Simulation summary

According to the study of doping limits (r2SCAN+rVV10, against HSE06's band edges), ordered Cd<sub>0.875</sub>Zn<sub>0.125</sub>Te (space group #216) has an n-type doping limit below the conduction band minimum of -0.16 eV, a p-type Fermi-level pinning energy above the valence-band maximum of -0.25 eV and a lower of the n-type and p-type doping limits of -0.25 eV.

According to the study of doping limits (r2SCAN, against HSE06's band edges), LaCuCdAs2 (space group P3m1) has an n-type doping limit below the conduction band minimum of -0.017 eV and a p-type Fermi-level pinning energy above the valence-band maximum of 0.29 eV.

According to the study of doping limits (r2SCAN, against HSE06's band edges), BaAs<sub>3</sub> (space group #12) has an n-type doping limit below the conduction band minimum of -0.31 eV and a p-type Fermi-level pinning energy above the valence-band maximum of -0.36 eV.

According to the study of doping limits (r2SCAN, against HSE06's band edges), CsV3O8 (space group P21/m) has an n-type doping limit below the conduction band minimum of -0.38 eV.

According to the study of doping limits (r2SCAN+rVV10, against HSE06's band edges), wurtzite-derived Mg<sub>2</sub>SbN<sub>3</sub> has an n-type doping limit below the conduction band minimum of -0.61 eV, a p-type Fermi-level pinning energy above the valence-band maximum of 0.83 eV and a larger of the n-type and p-type doping limits of 0.83 eV.

At the the study of doping limits (r2SCAN+rVV10, against HSE06's band edges) level, ordered Mg<sub>0.2</sub>Cd<sub>0.8</sub>Se (space group #82) shows an n-type doping limit below the conduction band minimum of -0.67 eV and a p-type Fermi-level pinning energy above the valence-band maximum of 0.05 eV.

According to the study of doping limits (r2SCAN, against HSE06's band edges), Cd2Ta2O7 (space group Fd-3m) has an n-type doping limit below the conduction band minimum of -0.31 eV, a p-type Fermi-level pinning energy above the valence-band maximum of 1.61 eV and a lower of the n-type and p-type doping limits of -0.31 eV.

At the the study of doping limits (r2SCAN, against HSE06's band edges) level, Na<sub>2</sub>PtS<sub>2</sub> (space group #36) shows an n-type doping limit below the conduction band minimum of 0.313 eV and a p-type Fermi-level pinning energy above the valence-band maximum of -0.68 eV.

At the the study of doping limits (r2SCAN+rVV10, against HSE06's band edges) level, zinc-blende boron monophosphide (space group #216) shows an n-type doping limit below the conduction band minimum of -1.00 eV, a p-type Fermi-level pinning energy above the valence-band maximum of -0.96 eV and a lower of the n-type and p-type doping limits of -1.00 eV.

At the the study of doping limits (r2SCAN+rVV10, against HSE06's band edges) level, RbHoTe<sub>2</sub> (space group #166) shows an n-type doping limit below the conduction band minimum of -0.86 eV, a p-type Fermi-level pinning energy above the valence-band maximum of -0.63 eV and a larger of the n-type and p-type doping limits of -0.63 eV.

At the the study of doping limits (r2SCAN, against HSE06's band edges) level, Ca<sub>2</sub>ZrO<sub>4</sub> (space group #55) shows an n-type doping limit below the conduction band minimum of 0.35 eV and a p-type Fermi-level pinning energy above the valence-band maximum of 1.55 eV.

According to the study of doping limits (r2SCAN, against HSE06's band edges), Sc<sub>2</sub>Se<sub>2</sub>S (space group #12) has an n-type doping limit below the conduction band minimum of -0.47 eV and a p-type Fermi-level pinning energy above the valence-band maximum of 0.28 eV.

At the the study of doping limits (r2SCAN+rVV10, against HSE06's band edges) level, Na<sub>2</sub>GeSe<sub>3</sub> (space group #14) shows an n-type doping limit below the conduction band minimum of 0.82 eV, a p-type Fermi-level pinning energy above the valence-band maximum of 0.33 eV and a lower of the n-type and p-type doping limits of 0.33 eV.